First-principles data

When Ca2NpHfN4 (P2/m, monoclinic) is calculated with DFT (r2SCAN), the total magnetic moment per atom is 0.00 μB per atom.
We ran hybrid DFT (HSE06) on H on O's site in cubic Sc2O3 (Ia-3) and found that its full width at half maximum of the emission band at 300 K for hole capture at charge 0 is 0.65 eV.
We ran DFT (PBEsol) on trigonal silver dicyanamide (AgC2N3) (+3% uniaxial strain along [1-100]) and found that its orientationally averaged electronic relative permittivity εr,∞ is 3.940 and its isotropically averaged refractive index n(λ → ∞) is 1.985.
We ran r²SCAN+rVV10 and r²SCAN on MgGa2SnAs4 (I-42m, tetragonal) and found that its maximum TSM electromechanical coupling k² is 0.1 %, its highest transverse thin-film piezoelectric coefficient e31,f is 0.11 C/m2 and its maximum thin-film energy harvesting figure of merit is 0.1 GPa.